Computed values

crystal, space group, case, theory, result
Ba4PdP2 (barium palladium phosphide), "I-42d, tetragonal", evaluated at temperature T = 600 K, r2SCAN+rVV10, cubic forces at classical thermal displacements percent of harmonic 28; four phonon percent of heat carrying phonons scattering 16; tunnelling percent of conductivity 27
brannerite-type magnesium metavanadate, -, evaluated at temperature T = 600 K, r2SCAN+rVV10, cubic forces at classical thermal displacements percent of harmonic 21; four phonon percent of heat carrying phonons scattering 20; tunnelling percent of conductivity 14
Nd2TeS2, "P-3m1, trigonal", evaluated at temperature T = 300 K, r2SCAN+rVV10, cubic forces at classical thermal displacements percent of harmonic 19; four phonon percent of heat carrying phonons scattering 10; tunnelling percent of conductivity 2
HfTa(PO4)3, "R3c, rhombohedral", evaluated at temperature T = 300 K, r2SCAN, cubic forces at classical thermal displacements percent of harmonic 13